- PbPtPuO6 (P-31c): DFT (r2SCAN) number of 6d electrons per plutonium atom in filled states 1.5, centroid of the occupied Pu 6d PDOS (E$_{VBM}$ = 0) -4.95 eV, number of 5f electrons per plutonium atom in filled states 4.9, centroid of the occupied Pu 5f PDOS (E$_{VBM}$ = 0) -1.62 eV, number of 2p electrons per oxygen atom in filled states 4.6, centroid of the occupied O 2p PDOS (E$_{VBM}$ = 0) -3.81 eV
- GeTe$_{2}$O$_{6}$ (P2$_{1}$/c), point defect Pm$_{Te}$: r2SCAN with HSE06 band edges (remark: further charges may be stable; 4f levels left out) (1+/2+) CTL above the VBM 1.29 eV, (1+/2+) CTL below the CBM 4.09 eV, (1−/1+) CTL above the VBM 1.64 eV, (1−/1+) CTL below the CBM 3.74 eV
- Pb$_{5}$S$_{2}$Se$_{3}$ (Immm): DFT (LDA) (remark: doubtful: it includes the strain energy of another functional's geometry) ΔH$_{f}$ -0.56 eV atom⁻¹
- SnMgAg$_{2}$Te$_{4}$ (I$\bar{4}$): HSE06 + spin-orbit coupling σ$_{aa}$/τ at zero doping and T = 600 K 0.00052 ×10¹⁸ per Ω m s, σ$_{aa}$/τ at zero doping and T = 900 K 0.020 ×10¹⁸ per Ω m s, conductivity-to-relaxation-time ratio (undoped, c direction, 600 K) 0.00047 ×10¹⁸ per Ω m s, conductivity-to-relaxation-time ratio (undoped, c direction, 900 K) 0.017 ×10¹⁸ per Ω m s
- Cu$_{3}$SbS$_{2}$Te$_{2}$ (Cmm2): DFT (r2SCAN) lowest optical phonon frequency at Γ (imaginary shown as negative) -36.39 1/cm
- pyrite-type PtSb2 (Pa-3): HSE06 + spin-orbit coupling intrinsic Seebeck coefficient at 300 K 153 μV/K, intrinsic Seebeck coefficient at 600 K 113 μV/K, intrinsic Seebeck coefficient at 900 K 80 μV/K
- C$_{18}$H$_{14}$CuN$_{8}$ (P$\bar{1}$): r2SCAN+rVV10 stiffness matrix element C$_{24}$ 1.6 GPa, stiffness matrix element C$_{25}$ -5.1 GPa, stiffness matrix element C$_{26}$ -5.7 GPa, stiffness matrix element C$_{34}$ 0.8 GPa, stiffness matrix element C$_{35}$ 4.3 GPa, stiffness matrix element C$_{36}$ -0.8 GPa
- cubic Sc$_{2}$O$_{3}$ (Ia$\bar{3}$), Zr$_{Sc}$-V$_{Sc}$ pair: hybrid DFT (HSE06) (remark: the host may rearrange around Zr_Sc–v_Sc(+1)) metastable (0/1+) CTL above the VBM 1.84 eV, metastable (0/1+) CTL below the CBM 3.86 eV
- Sn$_{8}$ZnSr$_{7}$O$_{24}$ (P4mm), non-spin-polarized: r2SCANh mean atomic volume 13.2 Å3/atom
- GaZnCuMg$_{3}$Y$_{3}$ (P$\bar{6}$): DFT (r2SCAN) CIE 1976 lightness 84, CIELAB a* -6, CIE b* 8, C*$_{ab}$ 9
- Cu2HgO4 (I41/a), Hg vacancy, in equilibrium with the phases into which the crystal would decompose: r2SCAN with HSE06 band edges (remark: further charges may be stable) E$_{form}$ (E$_{F}$ at midgap) 3.56 eV
- VTi$_{5}$C$_{6}$ (C2/m), neutral point defect Vac$_{C}$, 8j site at (0.25, 0.34, 0.75), C-rich conditions: DFT (r2SCAN) defect formation energy without geometry optimisation 1.32 eV, ΔM$_{net}$ 0.0 μB
- Tl2ZnSnF6 (R-3, rhombohedral): DFT (r2SCAN) V$_{zz}$ at the Tl nucleus -0.74 ×10²¹ V/m², Tl-site field-gradient asymmetry parameter 0.00, V$_{zz}$ at the Zn nucleus -0.29 ×10²¹ V/m², Zn-site field-gradient asymmetry parameter 0.00, Zn quadrupolar coupling constant C$_{Q}$ (absolute value) 0.855 MHz, highest NQR transition frequency for Zn 0.257 MHz
- Ga$_{2}$In$_{4}$P$_{3}$As$_{3}$ (P3m1), at a pressure of 4 GPa: OFR2 mean atomic volume 23.6 Å3/atom
- tungstenite (WS$_{2}$) (P6$_{3}$/mmc): r2SCAN + spin-orbit coupling (remark: The undoped crystal's own electrons and holes change the coefficient by 10 μV/K or more up to 10¹⁸ per cm³ at 900 K, and the second set's often at heavier doping and lower temperature too. Those values hang on the gap, and on giving electrons and holes the same relaxation time. r2SCAN usually makes a gap too narrow. HSE06 gives these bands a gap of 1.60 eV) intrinsic Seebeck coefficient at 600 K with DOS scattering 817 μV/K, intrinsic Seebeck coefficient at 900 K with DOS scattering 572 μV/K
- GdSb (Fm$\bar{3}$m): r2SCAN+rVV10 unscreened intraband plasma energy 1.95 eV, lowest plasmon excitation energy 14.99 eV, solar absorptivity of the opaque material 59 %, VLT (10 nm film) 36 %, ⟨ε$_{2}$^inter⟩ (800–2500 nm) 11
- ScGaB$_{2}$O$_{6}$ (R$\bar{3}$), holes in the valence band: HSE06 + spin-orbit coupling thermoelectric power (TEP) at 900 K with doping of 1e+18 per cubic centimetre 877 μV/K, thermoelectric power (TEP) at 900 K with doping of 1e+19 per cubic centimetre 679 μV/K, thermoelectric power (TEP) at 900 K with doping of 1e+20 per cubic centimetre 481 μV/K, thermoelectric power (TEP) at 900 K with doping of 1e+21 per cubic centimetre 284 μV/K
- MnCrB4 (P6/mmm), 2 + 2 superlattice: hybrid DFT (HSE06) theoretical band gap E$_{g}$ 0.00 eV
- VW$_{3}$S$_{7}$Se (P3m1), point defect Te$_{Se}$, 1 out of 4: r2SCAN+D3(BJ) energy of substitution 1.07 eV
- PaTlRbCl$_{6}$ (P$\bar{3}$1c): r2SCAN+rVV10 CBM effective mass 19.00 mₑ
- Zn$_{2}$LiKO$_{3}$ (P4$_{2}$/mnm): DFT (r2SCAN) nearest-neighbour bond length d(Li–O) 1.92 Å, nearest-neighbour bond length d(Zn–O) 1.93 Å, nearest-neighbour bond length d(K–O) 2.92 Å
- VScO$_{4}$ (Cmcm), point defect Vac$_{V}$: r2SCAN with HSE06 band edges (remark: further charges may be stable) number of unpaired electrons in the +2 charge state 1, number of unpaired electrons in the +1 charge state 2, number of unpaired electrons in the 0 charge state 1, number of unpaired electrons in the -1 charge state 2, number of unpaired electrons in the -2 charge state 1
- Cr$_{3}$BO$_{6}$ (Pnma): r2SCAN+U √⟨u_a²⟩ of O at 298 K 0.061 Å, rms displacement u$_{rms}$ of O along [010] at T = 298 K 0.063 Å, 298 K rms displacement ⟨u_c²⟩^(1/2) of oxygen atoms 0.062 Å
- Au$_{6}$Pd$_{3}$Ti$_{2}$ (C2/m): DFT (r2SCAN) spectral reflectance R(λ) at 450 nm 63 %, spectral reflectance R(λ) at 550 nm 56 %, spectral reflectance R(λ) at 633 nm 53 %, spectral reflectance R(λ) at 650 nm 53 %